crystal, space group, method, bulk modulus [GPa]
tetragonal strontium ruthenium germanide (SrRuGe), "P4/nmm, No. 129", r2SCAN+rVV10, 53
rhombohedral ordered YTe₀.₅Se₀.₅, "R3m, No. 160", r2SCAN, 70
LaZn3Al, I4mm, PBEsol, 79
cubic hafnium zinc silicide (Hf₆Zn₂₃Si), "Fm3̄m, No. 225", r2SCAN, 118
tetragonal Ca₂ZnAl₇ intermetallic, "P4̄m2, No. 115", r2SCAN, 62
hexagonal cerium rhodium boride (CeRh₃B₂), "P6/mmm, No. 191", r2SCAN, 220
tetragonal PrBi₂O₄Cl, "P4/mmm, No. 123", r2SCAN, 72
orthorhombic Ag₃SbS₃, "P2₁2₁2₁, No. 19", r2SCAN, 30
Y3MgRhIr2Sn2, Amm2, r2SCAN, 112
monoclinic Mg₈NiGa₂ intermetallic, "C2/m, No. 12", r2SCAN, 51
tetragonal TaPd₂Au intermetallic, "I4/mmm, No. 139", HISS, 230
orthorhombic Ba₅SrMg₆ intermetallic, "Immm, No. 71", r2SCAN, 17